Computed values

Compound; Symmetry; Functional; Result
BaSrSiO₄; P2₁2₁2₁; DFT (r2SCAN); calculated Eg (direct) 5.72 eV
KV₂SbO₈; C2/m; DFT (r2SCAN); "calculated Eg (direct) 3.45 eV; calculated energy gap including spin-orbit interaction 3.17 eV"
monoclinic ferroelectric Sn₂P₂S₆; -; r²SCAN+rVV10; "calculated Eg (direct) 2.27 eV; calculated energy gap including spin-orbit interaction 2.10 eV"
K₂Na₃TlCl₆; C2/m; r²SCAN+rVV10; "calculated Eg (direct) 4.41 eV; calculated energy gap including spin-orbit interaction 3.77 eV"
CuGeAsSe; Pmn2₁; hybrid DFT (HSE06); "calculated Eg (direct) 0.35 eV; mass density 5.48 g/cc; E_hull (compound itself excluded from the hull) -23 meV per atom"
NaBaLaCl₆; P-31c; hybrid DFT (HSE06); "calculated Eg (direct) 6.69 eV; calculated energy gap including spin-orbit interaction 6.56 eV"
Rb₂CdPb; Cmcm; hybrid DFT (HSE06); "calculated Eg (direct) 0.60 eV; calculated energy gap including spin-orbit interaction 0.42 eV; calculated SOC-corrected minimum direct gap 0.73 eV"
LiTl₂SbS₄; I-4; hybrid DFT (HSE06); "calculated Eg (direct) 2.68 eV; calculated energy gap including spin-orbit interaction 2.38 eV; calculated SOC-corrected minimum direct gap 2.63 eV"
Ag₂HgI₃Br; Cm; hybrid DFT (HSE06); "calculated Eg (direct) 2.09 eV; calculated energy gap including spin-orbit interaction 1.85 eV; calculated SOC-corrected minimum direct gap 1.85 eV"
CeZnB5O10; P21/c; hybrid DFT (HSE06); calculated Eg (direct) 4.70 eV
BaGa(BO₃)F₂; P6₃/m; GW (G0W0@r²SCAN); "calculated Eg (direct) 9.02 eV; quasiparticle residue at the top of the valence band 0.80; QP weight at the CBM 0.86; calculated energy gap including spin-orbit interaction 8.61 eV; calculated SOC-corrected minimum direct gap 9.00 eV"
Na3PaO4; Fmmm; hybrid DFT (HSE06); "calculated Eg (direct) 5.12 eV; calculated energy gap including spin-orbit interaction 4.81 eV; calculated SOC-corrected minimum direct gap 4.81 eV"